Simulation summary

triclinic CsK<sub>4</sub>GeO<sub>3</sub>(NH)(NH<sub>2</sub>) in P1 by HSE06 -> theoretical minimum direct band gap 3.95 eV
perovskite RbMnF3 in Pm-3m by HSE06 -> theoretical minimum direct band gap 5.57 eV
Sr2MgAs2 in Ibam by HSE06 -> theoretical minimum direct band gap 1.90 eV
triclinic C<sub>17</sub>H<sub>17</sub>N<sub>3</sub> in P-1 by r2SCAN+rVV10 -> theoretical minimum direct band gap 3.71 eV